Computed values

- monoclinic K3Fe(CN)6 [P21/c]: r²SCAN shifted to the HSE06 gap refractive index extrapolated to infinite wavelength 1.60, ε∞ 2.57, refractive index n (λ = 589 nm) 1.63, long-wavelength Δn 0.014, birefringence at a wavelength of 589 nm 0.013, Abbe number (νd) 38; vs experiment: refractive index = 1.569 (monoclinic)
- ScGaO3 [P6_3/mmc, no. 194]: DFT-r2SCAN O 2p electron count per atom (filled states) 5.0, occupied O 2p band center relative to the valence band maximum -2.24 eV